DFT results

Formula; Space group; Case; Functional; Remark; Result
orthorhombic Ho(CO3)(OH); P2_12_12_1; -; r²SCAN; -; electron effective mass m* 6.10 m_0
monoclinic AuBaSe3Y; P2_1/m; -; r2SCAN+rVV10; -; electron effective mass m* 0.45 m_0
K3OI(100) [Pm-3m]/KF(100) [Fm-3m]; -; -; r2SCAN+rVV10; -; "separation work 0.541 J m⁻²; shortest film–substrate distance 2.64 Å; interface dipole (ID) 0.795 eV"
monoclinic MgNSn; C2/m; -; r2SCAN+rVV10; -; "ε2^inter(3 eV) 4.0; ε2^inter(5 eV) 6.5"
ordered inverse spinel O4SnZn2; P4_122; Zn_Sn; HSE; -; "(-1/-2) thermodynamic transition level above the valence band edge 1.49 eV; (-1/-2) thermodynamic transition level below the conduction band edge 1.83 eV"
tetragonal BaCuO5Pr2; P4/mbm; -; r2SCAN+U; 4f levels left out; calculated bandgap energy 2.04 eV
monoclinic S2Y; P2_1/c; -; r²SCAN; -; formation enthalpy -1.99 eV per atom
orthorhombic Dy2S5Zr; Pnma; -; r²SCAN; -; electron effective mass m* 0.81 m_0
tetragonal Bi3O2S3; I4/mmm; biaxially strained by +2.4% in the (001) plane, cell otherwise fixed; LDA; -; calculated lowest direct bandgap 0.296 eV
orthorhombic Ag6Au6Ba; Immm; -; r²SCAN; -; "R(450 nm) 52 %; R(550 nm) 72 %; R(633 nm) 75 %; R(650 nm) 75 %"
orthorhombic Co3Fe2Si; Cmmm; -; r²SCAN; -; "elastic constant C11 393 GPa; elastic constant C12 90.9 GPa; elastic constant C13 149 GPa; elastic constant C22 391 GPa; elastic constant C23 154 GPa; elastic constant C33 306 GPa"
rhombohedral CeNaSTe; R3m; -; HSE; -; calculated bandgap energy 2.25 eV